Computed values

ScCu2Ga2 (Immm); DFT-r2SCAN; magnitude of e²qQ/h at the Cu site 9.55 MHz; highest Cu NQR frequency 4.83 MHz; gallium electric field gradient (V<sub>zz</sub>) 7.18 ×10²¹ V/m²; η<sub>Q</sub>(Ga) 0.58; magnitude of e²qQ/h at the Ga site 29.7 MHz; highest Ga NQR frequency 15.6 MHz
Sc<sub>2</sub>NpO<sub>6</sub> (P4<sub>2</sub>/mnm, tetragonal); DFT-r2SCAN; minimum neptunium–oxygen bond distance d<sub>min</sub> 2.06 Å; minimum scandium–oxygen bond distance d<sub>min</sub> 2.10 Å
Ba<sub>2</sub>MgO<sub>2</sub>I<sub>2</sub> (I4/mmm, tetragonal); DFT-r2SCAN; formation energy -2.53 eV per atom
Ag<sub>3</sub>Sn<sub>2</sub>Si<sub>3</sub>P<sub>6</sub> (I-43m, cubic), P-site vacancy (V<sub>P</sub>); r2SCAN with HSE06 band edges; charge-state transition level (0/-) referenced to the VBM 0.02 eV; charge-state transition level (0/-) under the CBM 0.49 eV; charge-state transition level (-/2-) referenced to the VBM 0.09 eV; charge-state transition level (-/2-) under the CBM 0.42 eV; charge-state transition level (2-/3-) referenced to the VBM 0.18 eV; charge-state transition level (2-/3-) under the CBM 0.33 eV
Rb3Ca2PuO6 (C2/m); r2SCAN+U; formation energy relative to the convex hull 0.0 meV atom⁻¹; ρ 5.47 g cm⁻³
Co<sub>6</sub>Ni<sub>5</sub>Pt (Immm, orthorhombic); DFT-r2SCAN; stiffness coefficient c<sub>11</sub> 272 GPa; stiffness coefficient c<sub>12</sub> 158 GPa; stiffness coefficient c<sub>13</sub> 242 GPa; stiffness coefficient c<sub>22</sub> 338 GPa; stiffness coefficient c<sub>23</sub> 162 GPa; stiffness coefficient c<sub>33</sub> 278 GPa
ZrRe2 (P63/mmc); DFT-r2SCAN; cell volume per atom 17.4 Å3/atom
Ti<sub>5</sub>TaC<sub>4</sub> (C2/m, monoclinic), (001) face, terminated by half a layer of Ti, with Ti and C beneath; DFT-r2SCAN; scalar surface stress ½ Tr f (positive if tensile) 0.2 N/m
Tl₂CoMnCl₆ (P1̄, no. 2); r2SCAN+U; absolute value of the spin moment μ<sub>S</sub> at the Co site (SOC included) 2.65 μ_B; absolute value of the spin moment μ<sub>S</sub> at the Mn site (SOC included) 4.45 μ_B; net spin magnetic moment including spin–orbit interaction 2.00 μB per formula unit
BaBiSbO6 (P-31c), Sb vacancy; r2SCAN with HSE06 band edges; no. of unpaired electrons for defect charge -5 0.00
CdSnO<sub>2</sub> (I-42d, tetragonal); DFT-r2SCAN; formation energy -1.01 eV per atom
L21 Ru<sub>2</sub>VGe; DFT-PBEsol; formation energy -0.37 eV per atom
HgZn<sub>2</sub>Te<sub>3</sub> (Cc, monoclinic), Te antisite on the Hg site (Te<sub>Hg</sub>); r2SCAN+rVV10 with HSE06 band edges; zero-phonon line (ZPL) for electron capture at q = +1 1.04 eV; Franck–Condon relaxation energy on electron trapping by the +1 charge state 0.34 eV; average phonon energy ⟨ħω⟩ for electron trapping at a defect of charge +1 15 meV; lower limit on the Huang–Rhys factor for electron capture by a center of charge +1 23.0; configuration-coordinate crossing-point barrier for electron capture by the +1 charge state 0.35 eV; emission peak energy for radiative electron capture in charge state +1 0.70 eV
Sr<sub>2</sub>SnO<sub>4</sub> (distrontium stannate) (P4<sub>2</sub>/ncm, tetragonal), (001) face; the study of adsorption in HSE06+D4 (starting from r2SCAN+rVV10's structures); ΔE<sub>ads</sub>(CO) at the HSE06-D4 level -1.01 eV
ZnHf(SO4)3 (R3c); DFT-HSE06; calculated band gap 6.69 eV
Sn<sub>2</sub>NiF<sub>6</sub> (P-3, trigonal); BEEF-vdW (remark: without LO-TO splitting); maximum zone-center phonon frequency (no LO-TO splitting) 378 1/cm
amorphous Ge<sub>25</sub>In<sub>13</sub>Se<sub>62</sub>; r2SCAN with HSE06's shift (remark: a learned potential made the glass; this method failed a lab check: Tauc gap, between like materials); calculated Tauc band gap 1.365 eV
PbHfS<sub>3</sub> (R3c, rhombohedral), ε<sub>biax</sub> = -1.6% in the (0001) plane; B1WC; calculated E<sub>g</sub> (direct) 2.114 eV
V<sub>6</sub>CoPd (Pm-3, cubic); DFT (LDA); cell volume per atom 12.4 Å3/atom
Zn2HfSnO6 (R3); DFT-PBEsol; m<sub>e</sub>* 0.29 mₑ
CsRbHf<sub>4</sub>Zr<sub>4</sub>N<sub>10</sub> (Pm, monoclinic); DFT-r2SCAN; formation energy -1.68 eV per atom
Co2MnTi3(PO4)6 (P1); r2SCAN+U; formation energy relative to the convex hull 29 meV atom⁻¹; ρ 3.35 g cm⁻³
Pd<sub>8</sub>GaSn<sub>2</sub> (Immm, orthorhombic); DFT-r2SCAN; minimum palladium–tin bond distance d<sub>min</sub> 2.64 Å; minimum palladium–gallium bond distance d<sub>min</sub> 2.65 Å
Ba<sub>3</sub>Ga<sub>3</sub>Si<sub>2</sub> (Cmcm, orthorhombic); DFT-r2SCAN; cell volume per atom 28.6 Å3/atom